Calculated properties

ScNiSi3 [Cmmm, No. 65] by DFT (r2SCAN) → ω_p 4.2 eV, ⟨v_F²⟩^(1/2) 0.65 ×10⁶ m/s, spin-summed density of states at the Fermi energy 0.24 per eV per atom, total e–ph coupling constant 0.44, electron–phonon transport coupling constant λ_tr 0.42, energy below which phonons contribute 50% of the transport coupling constant λ_tr 22 meV
K4Ni3O6 [P1, No. 1] by r2SCAN+U shifted to the HSE06 gap → n(589 nm) at 33° from the a axis 1.77, refractive index at 589 nm in a direction 56° from the b axis 1.99, n (λ = 589 nm, E at 12° to c) 2.79
Ag2ZrSeS2 [C2/m, No. 12] by r2SCAN shifted to the HSE06 gap → n(0) 2.84, electronic dielectric constant 8.09, n(589 nm) 3.45, optical anisotropy Δn in the long-wavelength limit 0.156, double refraction for 589 nm light 0.598, photon energy at which the direct absorption coefficient reaches 1 μm⁻¹ 1.84 eV
Cu2NpBr6 [P2_1/c, No. 14] by r2SCAN+U+rVV10 → distance to the convex hull 0.0 meV per atom, ρ 5.38 g/cm3, formation enthalpy with spin-orbit coupling -1.131 eV/atom
CrMn2AlB4 [Pmmm, No. 47] by DFT (r2SCAN) → max. atomic moment 2.51 μ_B, magnetization 0.00 T, magnitude of the spin polarisation of the Fermi-level density of states 0.00 %
Y2ZrIr4Ga3 [P-4m2, No. 115] by DFT (r2SCAN) → unscreened intraband plasma energy 3.12 eV, unscreened plasma energy (minimum over polarisation directions) 2.03 eV, lowest bulk plasmon energy 14.67 eV, solar energy absorption of an opaque layer 48 %, visible light transmittance of a 10 nm film 26 %, spectral width of the hyperbolic regime 0.00 eV
LaAuGa3 [I4mm, No. 107] by DFT (r2SCAN) → spectral width of the hyperbolic regime 0.00 eV, mean ε2 over 800–2500 nm (interband only, no Drude term) 44
SrIr2Ga3 [Cmcm, No. 63] by DFT (r2SCAN) → L* 75, CIELAB a* 3, b* value 5, CIELAB chroma C* 6
Zn2TiO4 (zinc orthotitanate) [Imma, No. 74] by DFT (r2SCAN) → number of electrons in occupied 3d states per Zn atom 9.9, band center ε_3d − E_VBM of occupied Zn states -4.75 eV, number of electrons in occupied 3d states per Ti atom 1.9, band center ε_3d − E_VBM of occupied Ti states -4.02 eV, number of electrons in occupied 2p states per O atom 5.1, band center ε_2p − E_VBM of occupied O states -3.25 eV
In2GaPBi2 [I-4m2, No. 119] by SCAN → computed E_g 0.00 eV
CdAlSbS [R3m, No. 160], (11-20) slab, 10.6 Å thick film by r2SCAN+SOC (remark: doubtful: it includes the strain energy of another functional's geometry) → surface formation energy 0.48 J m⁻²
CoAs2 [P21/c] by DFT (r2SCAN) → modulus of rigidity 104 GPa, Young's modulus (Y) 252 GPa, ν 0.20, ρ 7.54 g/cm3, bulk modulus (K) 140 GPa, elastic anisotropy index Aᵁ 0.67; vs observed: density = 7.2 g/cm³
ilmenite sodium bismuthate [R-3, No. 148], 600 K by DFT (r2SCAN) → median group velocity v_g of the heat carriers in the most thermally resistive direction 1.5 km/s, median heat-carrier lifetime in the least thermally conductive direction 8.8 ps
Ni3Zn2Sn [P-3m1, No. 164] by PET-OMat-S (machine-learned potential) → wavenumber of the lowest-lying optical phonon at the Brillouin zone centre (negative if imaginary) 88.99 cm^-1
Sr4SbAsI2 [P2/m, No. 10] by r2SCAN+rVV10 shifted to the HSE06 gap → n(0) 2.40, electronic dielectric constant 5.77, n(589 nm) 2.85, optical anisotropy Δn in the long-wavelength limit 0.027, double refraction for 589 nm light 0.220, photon energy at which the direct absorption coefficient reaches 1 μm⁻¹ 2.04 eV
NiSn2F6 [C2/c, No. 15] by r2SCAN+U → average electron effective mass 1.70 m_e
YGaO3 [C2/c, No. 15], free holes by r2SCAN + spin-orbit coupling → thermoelectric power at 900 K and a carrier density of 1e+18 cm⁻³ 760 μV K⁻¹, thermoelectric power at 900 K and a carrier density of 1e+19 cm⁻³ 562 μV K⁻¹, thermoelectric power at 900 K and a carrier density of 1e+20 cm⁻³ 364 μV K⁻¹, thermoelectric power at 900 K and a carrier density of 1e+21 cm⁻³ 172 μV K⁻¹
NiFeN [P4/mmm] by DFT (r2SCAN) → elastic constant C11 315 GPa, elastic constant C12 128 GPa, elastic constant C13 107 GPa, elastic constant C33 511 GPa, elastic constant C44 57.1 GPa, elastic constant C66 127 GPa
Rb2SrV4O12 [P4/nbm] by DFT (r2SCAN) → modulus of rigidity 23.2 GPa, Young's modulus (Y) 59.2 GPa, ν 0.28, ρ 3.23 g/cm3, bulk modulus (K) 44.3 GPa, elastic anisotropy index Aᵁ 0.03
Rb2(C6HO4Cl2)2(C6H2O4Cl2)·6H2O [P-1], Cl vacancy, site 2i at 0.12 0.62 0.15, in equilibrium with the phases into which the crystal would decompose by r2SCAN+rVV10 with HSE06 band edges (remark: further charges may be stable) → defect formation energy E^f for a mid-gap Fermi level 0.57 eV
NbSi [Cmcm, No. 63], (111) slab, Si-terminated, with Nb beneath by DFT (r2SCAN) → outward relaxation of surface Si atoms relative to the slab center 0.11 angstrom
CaMg2In3 [P6_3/mmc, No. 194] by DFT (r2SCAN) → computed E_g 0.00 eV
ZnGa3Sn [P2_1/m, No. 11] by DFT (r2SCAN) → spectral width of the hyperbolic regime 0.00 eV, mean ε2 over 800–2500 nm (interband only, no Drude term) 91
B2 ZnY by optB88-vdW → B_0 62 GPa; vs observed: bulk modulus = 62 GPa